Simulation summary

crystal, symmetry, functional, N(EF) including spin-orbit coupling [per eV per atom]
Cu5Sn2S7, Cc, r2SCAN meta-GGA, 0.38